First-principles data

[r²SCAN+U+rVV10] TlCaCrCl₆ in P-31c: net magnetic moment = 0.00 μB per formula unit
[HISS] Mn6InGaC2 in Fm-3m (remark: another spin order may be lower): net magnetic moment = 24.04 μB per formula unit
[DFT-r2SCAN] magnesium monohydride in P-3m1: net magnetic moment = 0.00 μB per formula unit
[r²SCAN+rVV10] VSnSe₄ in P2/m (remark: another spin order may be lower): net magnetic moment = 1.13 μB per formula unit
[DFT-r2SCAN] Au2ThF6 in P-62m: net magnetic moment = 0.00 μB per formula unit
[DFT-r2SCAN] TaNb₂Mo₃Co₁₅Pt₃ in P1 (remark: another spin order may be lower): net magnetic moment = 11.92 μB per formula unit
[DFT-r2SCAN] high quartz (silica): net magnetic moment = 0.00 μB per formula unit
[DFT-r2SCAN] NaCuSiF₆ in P-31c: net magnetic moment = 0.00 μB per formula unit
[DFT-r2SCAN] Fe₃Co₇ in C2/m: net magnetic moment = 21.99 μB per formula unit
[r²SCANh] rhombohedral lead metaniobate in R3m: net magnetic moment = 0.00 μB per formula unit
[DFT-r2SCAN] Hf₂NiAl₃ in R-3m: net magnetic moment = 0.00 μB per formula unit
[MN15-L] NbMoPt₆ in P4/mmm: net magnetic moment = 3.21 μB per formula unit
[DFT-PBEsol] DyNi₂O₆ in P-31m (remark: doubtful: a reported test of magnetic order or of stability may not show what is said of it; another spin order may be lower): net magnetic moment = 5.98 μB per formula unit
[DFT-HSE06] Aurivillius-phase lead bismuth niobate in Cmc2₁: net magnetic moment = 0.00 μB per formula unit
[DFT-PBEsol] Hf₃C₂As in P6₃/mmc: net magnetic moment = 0.00 μB per formula unit
[HSEsol] LuCuS₂ in R-3m: net magnetic moment = 0.00 μB per formula unit
[DFT-HSE06] Fe₃Co₄Ga₂ in P-3m1 (remark: another spin order may be lower): net magnetic moment = 15.62 μB per formula unit
[DFT-r2SCAN] Ba2Sr2NiFeMo2O12 in Pmmm: net magnetic moment = 2.0 μB per formula unit
[DFT-r2SCAN] VSbO4 in C2/c: net magnetic moment = 0.00 μB per formula unit
[vdW-DF3-opt2] LiBiO₂ in P4/nmm: net magnetic moment = 0.00 μB per formula unit
[r²SCAN+rVV10] AgSn2As3 in Cc: net magnetic moment = 0.00 μB per formula unit
[DFT-PBEsol] CrMnB3 in Cmcm: net magnetic moment = 1.31 μB per formula unit
[r²SCAN+rVV10] Sc2CI2 in Ibam: net magnetic moment = 0.00 μB per formula unit
[HSE03] CoAl in P3m1 (remark: another spin order may be lower): net magnetic moment = 1.68 μB per formula unit
[DFT-PBEsol] ThZnPN in R-3m: net magnetic moment = 0.00 μB per formula unit
[DFT-r2SCAN] SrSn3S4 in Pm: net magnetic moment = 0.00 μB per formula unit
[r²SCAN+rVV10] VAsTe₄ in C2/m: net magnetic moment = 1.39 μB per formula unit
[r²SCAN+D4] AgCuI2 in P4/nmm: net magnetic moment = 0.00 μB per formula unit
[DFT-r2SCAN] Hf3SnO8 in P-1: net magnetic moment = 0.00 μB per formula unit
[DFT-r2SCAN] SrAl₂O(BO₃)₂ in R32: net magnetic moment = 0.00 μB per formula unit
[SCAN] B1 chromium nitride (remark: in its own antiferromagnetic order): net magnetic moment = 0.00 μB per formula unit
[PBEsol+SOC] Co₄AlB in I422 (remark: another spin order may be lower): net magnetic moment = 4.03 μB per formula unit